Computed values

Y2MgRh2 (P4/mbm)
functional: RPBE
remark: −0.75 eV and −1.02 eV on other faces
E_ads(N) from RPBE: -0.78 eV

(010)-oriented NiRh3 surface (Pmmn, no. 59)
functional: RPBE
E_ads(N) from RPBE: -0.36 eV
E_ads(O) from RPBE: 0.50 eV
ΔE_N* − ΔE_O* (RPBE): -0.86 eV